With r²SCAN, we obtain for Ag2 Ca2 Ga3 [C2/m, #12] a principal EFG component V_zz at the Ca site of -0.80 ×10²¹ V/m², an EFG asymmetry parameter η at the Ca site of 0.46, a size of the Ca NMR quadrupolar coupling C_Q of 0.786 MHz, a maximum calcium nuclear quadrupole resonance (NQR) frequency of 0.165 MHz, a principal EFG component V_zz at the Ag site of 5.50 ×10²¹ V/m² and an EFG asymmetry parameter η at the Ag site of 0.75.
Calculations on Ca2Ge3O8 [C2/m] with SevenNet-0 (machine-learned potential) yield a mean atomic volume of 12.1 Å^3/atom.
Calculations on Cu3 Nb1 S2 Te2 [Cmm2, #35] with HSE yield a calculated band gap of 1.70 eV.
Calculations on Ba3Gd2Se6 [I4/mmm] (on the lattice of Ba3Lu2Se6) with HSE yield a magnetization M of 1.27 μB per atom.
Calculations on the 119Sn Mössbauer parameters of Ga1 Ir4 La2 Sn3 [P-4m2, #115] with r²SCAN yield a mean IS (vs. CaSnO3 or SnO2) of 1.52 mm/s.
With r²SCAN, we obtain for Ni1 Ru1 [Pm-3m, #221] a mean density of states in a window of roughly ±0.2 eV centred on E_F of 1.073 states/eV per atom and a mean carrier speed at the Fermi energy of 4.646 10⁵ m/s.
With r²SCAN, we obtain for the Ta 4f core level of Li7TaO6 [R3] (reference: tantalum, in space group 229) a core-level-to-VBM binding energy difference of 23.52 eV, a BE shift of 1.92 eV, an initial-state BE shift of -0.32 eV and a final-state screening contribution to the chemical shift of 2.24 eV.
With r²SCAN, we obtain for Cr1 Ga1 Pd14 [P4/mmm, #123] an on-site magnetic moment m_Cr of 3.28 Bohr magnetons.
With r²SCAN, we obtain for Cu1 Eu1 In4 [Cmcm, #63] a shear modulus of 29 GPa and an elastic modulus (E) of 74 GPa.
With r²SCAN, we obtain for W8Mo2Fe [C2/m] a magnetization M of 0.00 μB per atom.
With r2SCAN+rVV10, we obtain for Bi3 Te1 [Pmmn, #59] a Bi 6s projected DOS at the Fermi level (states/eV per Bi atom) of 0.043, a Bi 6p projected DOS at the Fermi level (states/eV per Bi atom) of 0.73, a Te 5s projected DOS at the Fermi level (states/eV per Te atom) of 0.079 and a Te 5p projected DOS at the Fermi level (states/eV per Te atom) of 0.24.
With r²SCAN, we obtain for ZnScCrS4 [Imma] a Zn root mean square displacement (1D RMSD) at 0 K of 0.046 Å, a Sc root mean square displacement (1D RMSD) at 0 K of 0.047 Å, a Cr root mean square displacement (1D RMSD) at 0 K of 0.042 Å and a S root mean square displacement (1D RMSD) at 0 K of 0.049 Å.
With GFN1-xTB (tight binding), we obtain for S3 Se1 W6 [Amm2, #38] a mean atomic volume of 16.6 Å^3/atom.
Calculations on a neutral missing zinc atom in beta-NaFeO2-type ZnGeN2 (Zn-rich) with r²SCAN yield a ΔE_f without atomic relaxation of 5.76 eV and a Δμ_tot of 2 Bohr magnetons.
With r²SCAN, we obtain for Na1 O6 Sb1 Sr3 [R-3c, #167] a size of the Sr NMR quadrupolar coupling C_Q of 43.4 MHz, a maximum strontium nuclear quadrupole resonance (NQR) frequency of 7.23 MHz, a principal EFG component V_zz at the Sb site of -0.174 ×10²¹ V/m², an EFG asymmetry parameter η at the Sb site of 0.00, a size of the Sb NMR quadrupolar coupling C_Q of 2.29 MHz and a maximum antimony nuclear quadrupole resonance (NQR) frequency of 0.686 MHz.
With r²SCAN, we obtain for Ca1 O6 Sr1 Ti2 [Pmc2_1, #26] a square root of the a-axis mean-square displacement of Ti at 298 K of 0.072 Å, an rms displacement u_rms of Ti along [010] at T = 298 K of 0.064 Å, an rms thermal displacement of Ti atoms parallel to c at 298 K of 0.062 Å, a square root of the a-axis mean-square displacement of O at 298 K of 0.083 Å, an rms displacement u_rms of O along [010] at T = 298 K of 0.082 Å and an rms thermal displacement of O atoms parallel to c at 298 K of 0.085 Å.
Calculations on As1 Pd5 Y1(100) surface [P4/mmm, #123] (top layer half a layer of YPd2, then Pd3As) with r²SCAN yield a specific surface energy of 1.49 J/m^2.
Calculations on chlorine substituting for oxygen in ordered inverse spinel MgGa2O4 [P4_122, #91] (site 8d at 0.01 0.26 0.75) with r2SCAN with HSE06 band edges (remark: further charges may be stable) yield an unpaired-spin count for q = +1 of 0.00 and an unpaired-spin count for q = 0 of 1.
With r²SCAN, we obtain for Bi3 Fe2 [R-3c, #167] a NN Fe–Fe separation of 2.48 Å and a nearest-neighbour Fe–Bi distance of 2.75 Å.
With r2SCAN+rVV10, we obtain for Cu1 S4 Zr2 [Fd-3m, #227] a magnetization M of 0.00 μB per atom.
Calculations on Zr3Ir2RhAl3 [P-62m] with HSE yield a calculated band gap of 0.00 eV.
With r2SCAN + spin-orbit coupling, we obtain for hole-type charge carriers in Ba1 Ca4 Se5 [C2/m, #12] an absolute Seebeck coefficient S(T = 300 K) at doping level N = 1e+18 cm⁻³ of 496 μV/K, an absolute Seebeck coefficient S(T = 300 K) at doping level N = 1e+19 cm⁻³ of 301 μV/K, an absolute Seebeck coefficient S(T = 300 K) at doping level N = 1e+20 cm⁻³ of 127 μV/K and an absolute Seebeck coefficient S(T = 300 K) at doping level N = 1e+21 cm⁻³ of 33 μV/K.
Calculations on Na3PdIn2O6 [C2/m] with HSE yield a calculated E_g^dir of 2.12 eV.
Calculations on Mo3 Ta1(114) surface [P4/mmm, #123] with r²SCAN yield a specific surface energy of 3.22 J/m^2.